Calculated properties

Formula & Space group & Functional & Direct-transition absorption onset at α = 10 × 10⁴ cm⁻¹ [eV] & Linear absorption coefficient (direct transitions, 589 nm) [per μm] & Ideal solar conversion efficiency of a 0.5 micron thick PV cell without phonon-assisted absorption [%] \\
\hline
Rb2NaErF6 & Fm-3m & r2SCAN shifted to the HSE06 gap & 9.87 & 0.00 & 0.0 \\
TlMgVO4 & F-43m & r2SCAN shifted to the HSE06 gap with spin–orbit coupling & 5.08 & 0.00 & 0.0 \\
Mg6ZrS8 & Fm-3m & r2SCAN shifted to the HSE06 gap & 3.32 & 0.00 & 3.9 \\
Rb2Mn2(SO4)3 langbeinite & - & r2SCAN+U shifted to the HSE06 gap & 7.60 & 0.00 & 0.0 \\
Li3TlMg4F12 & Im-3 & r2SCAN shifted to the HSE06 gap & 6.95 & 0.00 & 0.0 \\